Simulation summary

rock salt LiCl, neutral V_Cl center, periodic cell with 32 atoms by GGA-PBE => net spin moment of the cell 1 μB, largest spin moment on one atom 0.018 μB
beta-Li3PO4 (Pmn21), neutral P vacancy, 32-atom cell by LDA => net spin moment of the cell 5 μB, largest spin moment on one atom 1.281 μB
trigonal Al4As3Sb (P3m1, no. 156), neutral V_Al center (site 1 of 4), periodic cell with 32 atoms by GGA-PBEsol (remark: doubtful: the moment doesn't fit the electron count, so bands are partly filled on this k-mesh) => net spin moment of the cell 0.783 μB, largest spin moment on one atom 0.152 μB
tetragonal ZnCr2O4 (I4_1/amd, no. 141), neutral O_i center, periodic cell with 28 atoms by r²SCAN => net spin moment of the cell 0.000 μB, largest spin moment on one atom 2.834 μB
orthorhombic K2SbNbO6 (Pmm2, no. 25), neutral K_Sb center, periodic cell with 40 atoms by LDA (remark: doubtful: the moment doesn't fit the electron count, so bands are partly filled on this k-mesh) => net spin moment of the cell 1.652 μB, largest spin moment on one atom 0.241 μB
monoclinic BiSb3Se2Te4 (Cm, no. 8), neutral V_Sb center (site 3 of 3), periodic cell with 30 atoms by PBE+D3(BJ) (remark: doubtful) => net spin moment of the cell 0.000 μB, largest spin moment on one atom 0.000 μB